{"compound": "tetragonal BaTe₂S", "space_group": "P4̄2₁m", "method": "r²SCAN+rVV10", "unit-cell volume [Å³]": 264.7, "number of atoms in the cell": 8}
{"compound": "demicheleite-(I) (bismuth sulfoiodide)", "method": "B3LYP", "remark": "it relaxed far from the starting structure", "unit-cell volume (Z = 4) [Å³]": 508.9, "volume per atom [Å³]": 42.41}
{"compound": "GeTiO4", "space_group": "F-43m", "method": "revPBE", "unit-cell volume [Å³]": 569.4, "number of formula units Z": 4}
{"compound": "monoclinic Si₆GeC₃Sn₂", "space_group": "Cm", "method": "DFT-PBE", "unit-cell volume (Z = 2) [Å³]": 424.9, "volume per atom [Å³]": 17.71}
{"compound": "SnSi4C5", "space_group": "P3m1", "method": "DFT-r2SCAN", "unit-cell volume [Å³]": 114.2, "number of atoms in the cell": 10, "volume per atom [Å³]": 11.42}
{"compound": "rhombohedral Bi₂TeI", "space_group": "R3̄m", "method": "r²SCAN+rVV10", "unit-cell volume (hexagonal axes, 24 atoms) [Å³]": 915.8}
{"compound": "SeMoO6", "space_group": "P6/mmm", "method": "PET-OMAD-S (machine-learned potential)", "unit-cell volume [Å³]": 325.7, "number of atoms in the cell": 24}
{"compound": "WMoRu3Ag3", "space_group": "Amm2", "method": "DFT-HSE06", "unit-cell volume (Z = 2) [Å³]": 246.9, "volume per atom [Å³]": 15.43}
{"compound": "rhombohedral CuCo₃WTa", "space_group": "R3m", "method": "MACE-MPA-0 (machine-learned potential)", "unit-cell volume (hexagonal axes) [Å³]": 226.5, "number of formula units Z": 3}
{"compound": "ZrCoSn", "space_group": "P-62m", "method": "DFT-r2SCAN", "unit-cell volume (Z = 3) [Å³]": 158.7}
{"compound": "In2PAs", "space_group": "R-3m", "method": "DFT-r2SCAN", "unit-cell volume (hexagonal axes) [Å³]": 658.3, "number of formula units Z": 6, "volume per atom [Å³]": 27.43}
{"compound": "Pt2Ag3Au3", "space_group": "Fmmm", "method": "HSE12", "unit-cell volume (32 atoms) [Å³]": 538.7, "volume per atom [Å³]": 16.83}
{"compound": "Al4NAs2Bi", "space_group": "I-4", "method": "DFT-r2SCAN", "unit-cell volume (16 atoms) [Å³]": 330.2}
{"compound": "orthorhombic Ni₆PdCo₂Fe₃", "space_group": "Pmm2", "method": "EAM (force field)", "unit-cell volume [Å³]": 138.1, "number of formula units Z": 1}
{"compound": "rhombohedral Pt₆CoMn", "space_group": "R3̄m", "method": "DFT-PBEsol", "unit-cell volume (hexagonal axes) [Å³]": 349.3, "number of formula units Z": 3, "volume per atom [Å³]": 14.55}
{"compound": "ZrTaSn", "space_group": "P4/nmm", "method": "DFT-r2SCAN", "unit-cell volume [Å³]": 126.9, "number of formula units Z": 2}